Calculations on TlCrBr2F (space group P4/mmm) with r2SCAN+U+rVV10 yield an interband contribution to ε2 at 0.5 eV of 0.00, an interband contribution to ε2 at 0.75 eV of 0.00, an interband contribution to ε2 at 1 eV of 0.00, an interband contribution to ε2 at 1.25 eV of 0.04, an interband contribution to ε2 at 1.5 eV of 0.53 and an interband contribution to ε2 at 2 eV of 3.6.

With DFT (r2SCAN), we obtain for TiTa6Ru5 (space group Cmmm) an interband contribution to ε2 at 3 eV of 21 and an interband contribution to ε2 at 5 eV of 15.

Calculations on La₃CuAl₄ (space group Pmmn) with DFT (r2SCAN) yield an interband contribution to ε2 at 3 eV of 10 and an interband contribution to ε2 at 5 eV of 7.9.

With DFT (r2SCAN), we obtain for Sc₃PS₂ (space group P3̄m1) an interband contribution to ε2 at 3 eV of 5.4 and an interband contribution to ε2 at 5 eV of 6.7.

Calculations on Sr₂Pd₆AuSb (space group C2/m) with DFT (r2SCAN) yield an interband contribution to ε2 at 3 eV of 9.6 and an interband contribution to ε2 at 5 eV of 3.7.

Calculations on Ba₂NiCu₃Si₂ (space group P3m1) with DFT (r2SCAN) yield an interband contribution to ε2 at 0.5 eV of 28, an interband contribution to ε2 at 0.75 eV of 23, an interband contribution to ε2 at 1 eV of 24, an interband contribution to ε2 at 1.25 eV of 18, an interband contribution to ε2 at 1.5 eV of 15 and an interband contribution to ε2 at 2 eV of 9.5.

Calculations on Y₂FeRu₃ (space group R3̄m) with DFT (r2SCAN) yield an interband contribution to ε2 at 0.5 eV of 76, an interband contribution to ε2 at 0.75 eV of 66, an interband contribution to ε2 at 1 eV of 59, an interband contribution to ε2 at 1.25 eV of 53, an interband contribution to ε2 at 1.5 eV of 45 and an interband contribution to ε2 at 2 eV of 28.

Calculations on Zr₃Cu₃Al₂ (space group P6₃/mcm) with DFT (r2SCAN) yield an interband contribution to ε2 at 3 eV of 13 and an interband contribution to ε2 at 5 eV of 10.

Calculations on Zn₂Ga₃ (space group P3̄m1) with DFT (r2SCAN) yield an interband contribution to ε2 at 3 eV of 7.7 and an interband contribution to ε2 at 5 eV of 1.9.

With DFT (r2SCAN), we obtain for NbPt5Zn (space group P4/mmm) an interband contribution to ε2 at 0.5 eV of 5.4, an interband contribution to ε2 at 0.75 eV of 10, an interband contribution to ε2 at 1 eV of 21, an interband contribution to ε2 at 1.25 eV of 32, an interband contribution to ε2 at 1.5 eV of 31 and an interband contribution to ε2 at 2 eV of 35.

With DFT (r2SCAN), we obtain for Y₄AuZn₃ (space group P4/mmm) an interband contribution to ε2 at 3 eV of 12 and an interband contribution to ε2 at 5 eV of 4.9.

Calculations on Ba2Pt4Bi3Sb (space group P-4m2) with r2SCAN+rVV10 yield an interband contribution to ε2 at 0.5 eV of 56, an interband contribution to ε2 at 0.75 eV of 30, an interband contribution to ε2 at 1 eV of 22, an interband contribution to ε2 at 1.25 eV of 23, an interband contribution to ε2 at 1.5 eV of 17 and an interband contribution to ε2 at 2 eV of 13.

Calculations on SrZn₄ (space group Cmcm) with DFT (r2SCAN) yield an interband contribution to ε2 at 0.5 eV of 73, an interband contribution to ε2 at 0.75 eV of 43, an interband contribution to ε2 at 1 eV of 34, an interband contribution to ε2 at 1.25 eV of 31, an interband contribution to ε2 at 1.5 eV of 26 and an interband contribution to ε2 at 2 eV of 15.

Calculations on Mg4Ag3Ga4 (space group C2/m) with DFT (r2SCAN) yield an interband contribution to ε2 at 3 eV of 10 and an interband contribution to ε2 at 5 eV of 2.6.

Calculations on Y₂RuPt (space group P4/mmm) with DFT (r2SCAN) yield an interband contribution to ε2 at 0.5 eV of 84, an interband contribution to ε2 at 0.75 eV of 60, an interband contribution to ε2 at 1 eV of 50, an interband contribution to ε2 at 1.25 eV of 33, an interband contribution to ε2 at 1.5 eV of 20 and an interband contribution to ε2 at 2 eV of 16.

With DFT (r2SCAN), we obtain for Ba₃ZnGa₄ (space group Pmmn) an interband contribution to ε2 at 3 eV of 13 and an interband contribution to ε2 at 5 eV of 5.4.